{"compound": "K2Si2O5", "space_group": "C2/c", "method": "r2SCAN+rVV10", "mass per unit volume [g/cm3]": 2.49, "formation energy ΔE_cp relative to the most competing phases [meV/atom]": 18, "cohesive energy [eV per atom]": 5.61, "experimental value": "K2Si2O5 (orthorhombic): density = 2.46 g/cm³"}
{"compound": "Be2N2Ti", "space_group": "P-3m1", "method": "r2SCAN meta-GGA", "mass per unit volume [g/cm3]": 4.11, "formation energy ΔE_cp relative to the most competing phases [meV/atom]": 172, "cohesive energy [eV per atom]": 5.60, "electronic density of states at the Fermi level N(E_F) [per eV per atom]": 0.21}